orthorhombic LiGe₂N₃ (space group Cmc2₁), mobile holes (h⁺); HSE06 + spin-orbit coupling; thermoelectric power at 900 K and a carrier density of 1e+18 cm⁻³ 857 μV K⁻¹; thermoelectric power at 900 K and a carrier density of 1e+19 cm⁻³ 659 μV K⁻¹; thermoelectric power at 900 K and a carrier density of 1e+20 cm⁻³ 461 μV K⁻¹; thermoelectric power at 900 K and a carrier density of 1e+21 cm⁻³ 266 μV K⁻¹
trigonal TlPt₂Se₃ (space group P3̄m1), electron carriers; r2SCAN + spin-orbit coupling (remark: The undoped crystal's own electrons and holes change the coefficient by 10 μV/K or more up to 10¹⁸ per cm³ at 600 K and up to 10¹⁹ at 900 K, and the second set's often at heavier doping and lower temperature too. Those values hang on the gap, and on giving electrons and holes the same relaxation time. r2SCAN usually makes a gap too narrow. HSE06 gives these bands a gap of 0.92 eV); thermoelectric power at 900 K and a carrier density of 1e+18 cm⁻³ -43 μV K⁻¹; thermoelectric power at 900 K and a carrier density of 1e+19 cm⁻³ -374 μV K⁻¹; thermoelectric power at 900 K and a carrier density of 1e+20 cm⁻³ -321 μV K⁻¹; thermoelectric power at 900 K and a carrier density of 1e+21 cm⁻³ -137 μV K⁻¹
Cs2Pb(NO3)2Cl2 (space group I41/amd), electrons; r2SCAN + spin-orbit coupling; thermoelectric power at 900 K and a carrier density of 1e+18 cm⁻³ -594 μV K⁻¹; thermoelectric power at 900 K and a carrier density of 1e+19 cm⁻³ -395 μV K⁻¹; thermoelectric power at 900 K and a carrier density of 1e+20 cm⁻³ -198 μV K⁻¹; thermoelectric power at 900 K and a carrier density of 1e+21 cm⁻³ -39 μV K⁻¹
monoclinic V₂O₅ (space group C2/m), electron carriers; HSE06 + spin-orbit coupling; thermoelectric power at 900 K and a carrier density of 1e+18 cm⁻³ -775 μV K⁻¹; thermoelectric power at 900 K and a carrier density of 1e+19 cm⁻³ -577 μV K⁻¹; thermoelectric power at 900 K and a carrier density of 1e+20 cm⁻³ -379 μV K⁻¹; thermoelectric power at 900 K and a carrier density of 1e+21 cm⁻³ -185 μV K⁻¹